Calculated properties

## RbCaZnI5 (C2/c, monoclinic)
r2SCAN+rVV10 results
E above hull: 40 meV per atom
crystal binding energy relative to isolated atoms: 2.85 eV/atom
ρ: 4.06 g cm⁻³
ΔE_f with SOC: -1.334 eV/atom